Computed values

formula	space group	theory	result	expt.
monoclinic NbNi2Pt6	C2/m, no. 12	r2SCAN meta-GGA	energy above hull 46 meV/atom; cohesive energy 5.89 eV/atom; states at Fermi level 0.68 per eV per atom; unenhanced Sommerfeld coefficient 14.40 mJ/(mol K²); density 17.51 g/cm³; formation energy with spin-orbit coupling -0.336 eV/atom	-
hexagonal HfTiSn	P-62m, no. 189	r2SCAN meta-GGA	energy above hull 43 meV/atom; cohesive energy 5.16 eV/atom; states at Fermi level 0.52 per eV per atom; unenhanced Sommerfeld coefficient 3.69 mJ/(mol K²); density 9.36 g/cm³; formation energy with spin-orbit coupling -0.390 eV/atom	-
orthorhombic Mo5Cr3	Cmmm, no. 65	r2SCAN meta-GGA	energy above hull 157 meV/atom; cohesive energy 4.67 eV/atom; states at Fermi level 0.53 per eV per atom; unenhanced Sommerfeld coefficient 10.00 mJ/(mol K²); density 9.26 g/cm³	-
tetragonal LaZn2Ge2	I4/mmm, no. 139	r2SCAN meta-GGA	energy above hull 56 meV/atom; cohesive energy 3.41 eV/atom; states at Fermi level 0.28 per eV per atom; unenhanced Sommerfeld coefficient 3.30 mJ/(mol K²); density 6.89 g/cm³	-
tetragonal La5Co2Sb	I4/mcm, no. 140	r2SCAN meta-GGA	energy above hull 78 meV/atom; cohesive energy 4.33 eV/atom; states at Fermi level 0.46 per eV per atom; unenhanced Sommerfeld coefficient 8.64 mJ/(mol K²); density 6.78 g/cm³; formation energy with spin-orbit coupling -0.375 eV/atom	-
hexagonal Hf2PdAl3	P6_3/mmc, no. 194	r2SCAN meta-GGA	energy above hull 0.0 meV/atom; cohesive energy 5.28 eV/atom; states at Fermi level 0.59 per eV per atom; unenhanced Sommerfeld coefficient 8.40 mJ/(mol K²); density 8.93 g/cm³; formation energy with spin-orbit coupling -0.684 eV/atom	-
cubic Ca3Pd6In2	Im-3m, no. 229	r2SCAN meta-GGA	energy above hull 19 meV/atom; cohesive energy 3.95 eV/atom; states at Fermi level 0.35 per eV per atom; unenhanced Sommerfeld coefficient 9.1 mJ/(mol K²); density 7.11 g/cm³	-
trigonal V6CrFe2	P-3m1, no. 164	r2SCAN meta-GGA	energy above hull 54 meV/atom; cohesive energy 4.56 eV/atom; states at Fermi level 0.80 per eV per atom; unenhanced Sommerfeld coefficient 16.92 mJ/(mol K²); density 6.88 g/cm³	-
hexagonal NbSe2	P6_3/mmc, no. 194	r2SCAN+rVV10	energy above hull 21 meV/atom; cohesive energy 5.05 eV/atom; states at Fermi level 0.49 per eV per atom; unenhanced Sommerfeld coefficient 3.48 mJ/(mol K²); density 6.30 g/cm³	NbSe2 (2H, P63/mmc): Sommerfeld coefficient 18.51 mJ/(mol K²), density 6.3 g/cm³
hexagonal LaPt2	P6/mmm, no. 191	r2SCAN meta-GGA	energy above hull 80 meV/atom; cohesive energy 6.18 eV/atom; states at Fermi level 1.06 per eV per atom; unenhanced Sommerfeld coefficient 7.50 mJ/(mol K²); density 12.74 g/cm³; formation energy with spin-orbit coupling -1.059 eV/atom	LaPt2 (Fd-3m): Sommerfeld coefficient 1.17 mJ/(mol K²) (low-temperature heat capacity)
rhombohedral Ti4GeTe8	R3m, no. 160	r2SCAN+rVV10	energy above hull 69 meV/atom; cohesive energy 4.06 eV/atom; states at Fermi level 0.39 per eV per atom; unenhanced Sommerfeld coefficient 11.8 mJ/(mol K²); density 5.97 g/cm³; formation energy with spin-orbit coupling -0.691 eV/atom	-
hexagonal Hf4C2BiSb	P-6m2, no. 187	r2SCAN meta-GGA	energy above hull 45 meV/atom; cohesive energy 6.43 eV/atom; states at Fermi level 0.39 per eV per atom; unenhanced Sommerfeld coefficient 7.44 mJ/(mol K²); density 12.51 g/cm³; formation energy with spin-orbit coupling -0.739 eV/atom	-
tetragonal VPd6Tl	P4/mmm, no. 123	r2SCAN meta-GGA	energy above hull 0.0 meV/atom; cohesive energy 4.20 eV/atom; states at Fermi level 0.56 per eV per atom; unenhanced Sommerfeld coefficient 10.48 mJ/(mol K²); density 11.94 g/cm³; formation energy with spin-orbit coupling -0.281 eV/atom	-
tetragonal LaNiPdGa2	P4/nmm, no. 129	r2SCAN meta-GGA	energy above hull 14 meV/atom; cohesive energy 4.39 eV/atom; states at Fermi level 0.63 per eV per atom; unenhanced Sommerfeld coefficient 7.45 mJ/(mol K²); density 7.94 g/cm³	-
hexagonal Y6FeAl2	P-62m, no. 189	r2SCAN meta-GGA	energy above hull 59 meV/atom; cohesive energy 4.23 eV/atom; states at Fermi level 0.70 per eV per atom; unenhanced Sommerfeld coefficient 14.85 mJ/(mol K²); density 4.40 g/cm³	-
ZrPd7Ge2	I4/mmm	r2SCAN meta-GGA	energy above hull 27 meV/atom; cohesive energy 4.84 eV/atom; states at Fermi level 0.22 per eV per atom; unenhanced Sommerfeld coefficient 5.3 mJ/(mol K²); density 10.04 g/cm³	-
orthorhombic SrGa	Pnma, no. 62	r2SCAN meta-GGA	energy above hull 27 meV/atom; cohesive energy 2.79 eV/atom; states at Fermi level 0.74 per eV per atom; unenhanced Sommerfeld coefficient 3.50 mJ/(mol K²); density 4.17 g/cm³	-
cubic Co4AlS8	F-43m, no. 216	r2SCAN meta-GGA	energy above hull 59 meV/atom; cohesive energy 4.13 eV/atom; states at Fermi level 0.71 per eV per atom; unenhanced Sommerfeld coefficient 21.7 mJ/(mol K²); density 3.98 g/cm³	-
Y3CoRh	P21/m	r2SCAN meta-GGA	energy above hull 40 meV/atom; cohesive energy 4.92 eV/atom; states at Fermi level 0.68 per eV per atom; unenhanced Sommerfeld coefficient 8.00 mJ/(mol K²); density 6.14 g/cm³	-
Mg12In5Ga2	C2/m	r2SCAN meta-GGA	energy above hull 76 meV/atom; cohesive energy 2.08 eV/atom; states at Fermi level 0.33 per eV per atom; unenhanced Sommerfeld coefficient 14.8 mJ/(mol K²); density 3.92 g/cm³	-
orthorhombic La3Sb2As	Immm, no. 71	r2SCAN+rVV10	energy above hull 22 meV/atom; cohesive energy 5.16 eV/atom; states at Fermi level 0.07 per eV per atom; unenhanced Sommerfeld coefficient 0.96 mJ/(mol K²); density 6.17 g/cm³; formation energy with spin-orbit coupling -1.607 eV/atom	-
monoclinic Ho2Sc2BCl5	C2/m, no. 12	r2SCAN meta-GGA	energy above hull 6 meV/atom; states at Fermi level 0.36 per eV per atom; unenhanced Sommerfeld coefficient 8.4 mJ/(mol K²); density 4.44 g/cm³	-
orthorhombic LaCu5In7	Imm2, no. 44	r2SCAN meta-GGA	energy above hull 55 meV/atom; cohesive energy 3.26 eV/atom; states at Fermi level 0.29 per eV per atom; unenhanced Sommerfeld coefficient 8.8 mJ/(mol K²); density 8.41 g/cm³	-
Pd2In2Al	P-3m1	r2SCAN meta-GGA	energy above hull 39 meV/atom; cohesive energy 3.94 eV/atom; states at Fermi level 0.24 per eV per atom; unenhanced Sommerfeld coefficient 2.80 mJ/(mol K²); density 8.46 g/cm³	-